Simulation summary

Within rev-vdW-DF2, perovskite KMgH3 is found to have a unit cell volume of 63.65 Å³ and a number of atoms in the cell of 5.
VReRuGe (F-43m, #216) was studied in DFT (r2SCAN), where its unit cell volume (Z = 4) equals 217.9 Å³.
ZnTi2Te4 (C2/m, #12) was studied in DFT (PBEsol), where its unit cell volume equals 330.8 Å³ and its number of formula units Z equals 2.
Within PBE+D3, Ag2CuSb (Pmn21) is found to have a unit cell volume of 144.9 Å³ and a number of formula units Z of 2.
NiFe3O5F (C2, #5) was studied in r2SCAN+U, where its unit cell volume (40 atoms) equals 410.0 Å³.
AgCu7Ge8O8N8 (Cm, #8) was studied in r2SCANh, where its unit cell volume (64 atoms) equals 853.8 Å³.
InGaAlAs3 (P6_3mc, #186) was studied in DFT (r2SCAN), where its unit cell volume equals 295.8 Å³ and its number of formula units Z equals 2.
Within DFT (PBEsol), Ag5Pd3Al (Imm2, #44) is found to have a unit cell volume of 280.9 Å³ and a number of formula units Z of 2.
Within DFT (r2SCAN), Li4Ca4Si2S5 (P-3m1, #164) is found to have a unit cell volume (15 atoms) of 297.6 Å³ and a volume per atom of 19.84 Å³.
Within DFT (PBEsol), Hf4NbN4 (I4/m, #87) is found to have a unit cell volume (Z = 2) of 222.3 Å³ and a volume per atom of 12.35 Å³.
Re (Fm-3m) was studied in DFT (LDA), where its unit cell volume equals 58.00 Å³ and its number of atoms in the cell equals 4.
Within GFN1-xTB (tight binding), rock-salt VC (Fm-3m) is found to have a unit cell volume of 70.08 Å³ and a number of atoms in the cell of 8.
Within DFT (PBE), SiC2N4 (Pn-3m) is found to have a unit cell volume of 298.7 Å³ and a number of formula units Z of 2.
GaB7N4Sb4 (Pmm2, #25) was studied in rev-vdW-DF2, where its unit cell volume (16 atoms) equals 268.7 Å³ and its volume per atom equals 16.80 Å³.
Within DFT (r2SCAN), La3Co4Si4 (Immm) is found to have a unit cell volume of 403.0 Å³, a number of atoms in the cell of 22 and a volume per atom of 18.32 Å³.
Within r2SCANh, antifluorite Li2S is found to have a unit cell volume of 184.0 Å³, a number of formula units Z of 4 and a volume per atom of 15.33 Å³.
Within r2SCAN+rVV10, NbRhSn half-Heusler is found to have a unit cell volume of 232.8 Å³ and a number of atoms in the cell of 12.
Within DFT (PBEsol), CoNi3Si8 (Cmmm, #65) is found to have a unit cell volume (24 atoms) of 309.8 Å³.
PdCdP4 (Pc, #7) was studied in PW91, where its unit cell volume (Z = 2) equals 227.4 Å³.
Within DFT (r2SCAN), BePt(CN)2 (P4_2/mmc, #131) is found to have a unit cell volume (12 atoms) of 134.2 Å³.
Within r2SCAN+rVV10, CsRb3H4 (I4/mmm, #139) is found to have a unit cell volume of 441.9 Å³ and a number of formula units Z of 2.
Within r2SCAN+rVV10, Li2BaP2 (I4/mmm, #139) is found to have a unit cell volume of 197.4 Å³, a number of formula units Z of 2 and a volume per atom of 19.74 Å³.
Within DFT (PBEsol), Cd5S3SeTe (Imm2, #44) is found to have a unit cell volume of 541.9 Å³ and a number of atoms in the cell of 20.
RuAlO3 (R-3, #148) was studied in SevenNet-0 (machine-learned potential), where its unit cell volume (hexagonal axes) equals 293.3 Å³ and its number of atoms in the cell equals 30.
La3VO6 (P-62m) was studied in PET-OMat-S (machine-learned potential), where its unit cell volume (10 atoms) equals 204.2 Å³.
Within r2SCAN+D3(BJ), ordered Ta0.5Nb0.5Te2 (R3m, #160) is found to have a unit cell volume (hexagonal axes, 18 atoms) of 481.9 Å³ and a volume per atom of 26.77 Å³.
Within SevenNet-0 (machine-learned potential), Hf3ZrN4 (Imm2, #44) is found to have a unit cell volume of 189.4 Å³, a number of formula units Z of 2 and a volume per atom of 11.84 Å³.
Sc2GeAt2 (R-3m, #166) was studied in r2SCAN+D3(BJ), where its unit cell volume (hexagonal axes, 15 atoms) equals 445.6 Å³.
Within r2SCAN+rVV10, CdBeTe2 (P3m1) is found to have a unit cell volume (4 atoms) of 105.5 Å³.
Within r2SCAN-L, YbAu2 (Fd-3m) is found to have a unit cell volume (24 atoms) of 504.3 Å³ and a volume per atom of 21.01 Å³.
Within r2SCAN+rVV10, Ag2ZnGeTe4 (I-4, #82) is found to have a unit cell volume (16 atoms) of 480.5 Å³.
Within r2SCAN+U, CaY2Co2Si3O12 (I4_1/acd, #142) is found to have a unit cell volume of 1770 Å³ and a number of atoms in the cell of 160.